Calculated properties

formula & symmetry & theory & result \\
\hline
ZnCdO$_{2}$ & P6$_{3}$/mmc & PBEsol+U & cell volume V 120.9 Å³; number of formula units Z 2 \\
RhSmTe & F$\bar{4}$3m & PBE & conventional cell volume 289.2 Å³; number of atoms in the cell 12; volume per atom 24.10 Å³ \\